Calculated properties

According to r2SCAN+SOC, negative charge carriers (e⁻) in YKCs₂F₆ [#225] has a Seebeck coefficient at 300 K (doping 1e+18 per cm³) of -399 μV/K, a Seebeck coefficient at 300 K (doping 1e+19 per cm³) of -209 μV/K and a Seebeck coefficient at 300 K (doping 1e+20 per cm³) of -66 μV/K.

At the r2SCAN+SOC level, MgSr₂S₃ [#164] shows a r2SCAN gap with the coupling of 2.92 eV.

At the HSE06+SOC level, holes in CuIn5Se4S4 [P-42m] shows a Seebeck coefficient at 900 K (doping 1e+18 per cm³) of 787 μV/K, a Seebeck coefficient at 900 K (doping 1e+19 per cm³) of 608 μV/K, a Seebeck coefficient at 900 K (doping 1e+20 per cm³) of 410 μV/K and a Seebeck coefficient at 900 K (doping 1e+21 per cm³) of 214 μV/K.

According to r2SCAN, In₃AgAc₂ [#8] has a field gradient Vzz (Ag) of 4.23 ×10²¹ V/m² and a field gradient's asymmetry (Ag) of 0.56.

According to r2SCAN+rVV10, K3Ba2US6 [C2/m] (remark: without LO-TO splitting) has a highest zone-center phonon of 304 cm⁻¹.

According to r2SCAN+rVV10, C₁₄H₁₈O₄ [#4] has an electron mass (along b) of 3.5 m_e, an electron mass (normal to the ab plane) of 4.6 m_e and an electron mass (along a) of 11 m_e.

At the r2SCAN level, ordered Ba₀.₇₅Ca₀.₂₅Al₂ [#160] shows an interband ε2 (3 eV) of 13 and an interband ε2 (5 eV) of 4.8.

According to r2SCAN, Cr₂VSi [#131] has a volume of 11.7 Å³ per atom.